{"formula": "CoSb2Y5", "sg": "Pnma", "xc": "r²SCAN+rVV10", "stiffness coefficient c11 [GPa]": 109, "stiffness coefficient c12 [GPa]": 47.8, "stiffness coefficient c13 [GPa]": 32.7, "stiffness coefficient c22 [GPa]": 110, "stiffness coefficient c23 [GPa]": 50.9, "stiffness coefficient c33 [GPa]": 99.2}
{"formula": "Sc4Se3Sn", "sg": "I4/mmm", "xc": "DFT (r2SCAN)", "stiffness coefficient c11 [GPa]": 187, "stiffness coefficient c12 [GPa]": 25.8, "stiffness coefficient c13 [GPa]": 26.8, "stiffness coefficient c33 [GPa]": 182, "stiffness coefficient c44 [GPa]": 35.3, "stiffness coefficient c66 [GPa]": 34.8}
{"formula": "Mg3O14P4Sr", "sg": "P21/c", "xc": "DFT (r2SCAN)", "stiffness coefficient c44 [GPa]": 60.9, "stiffness coefficient c55 [GPa]": 60.7, "stiffness coefficient c66 [GPa]": 61.3, "stiffness coefficient c15 [GPa]": -2.4, "stiffness coefficient c25 [GPa]": 6.7, "stiffness coefficient c35 [GPa]": 7.3}
{"formula": "RuTa3V", "sg": "C2/m", "xc": "DFT (r2SCAN)", "stiffness coefficient c11 [GPa]": 336, "stiffness coefficient c12 [GPa]": 160, "stiffness coefficient c13 [GPa]": 160, "stiffness coefficient c22 [GPa]": 360, "stiffness coefficient c23 [GPa]": 162, "stiffness coefficient c33 [GPa]": 349}